Simulation summary

r²SCAN+U+rVV10 gives CuNpI$_{6}$ [C2/m, #12] a spontaneous magnetization of 0.076 T.